DFT results

tetragonal LaPd2Sb2 (P4/nmm, #129)
functional: r2SCAN+rVV10
cell volume: 226.6 Å³
number of atoms in the cell: 10
volume per atom: 22.66 Å³

hexagonal MnTa3S6 (P6322, #182)
functional: r2SCAN+rVV10
conventional cell volume: 360.0 Å³
number of atoms in the cell: 20

orthorhombic yttrium borate (Pnma, #62)
functional: r²SCAN
volume of the conventional unit cell: 240.2 Å³
number of formula units Z: 4

trigonal Rb2Gd2Te3S (P3m1, #156)
functional: r2SCAN+rVV10
volume of the unit cell: 277.2 Å³
number of formula units Z: 1
volume per atom: 34.65 Å³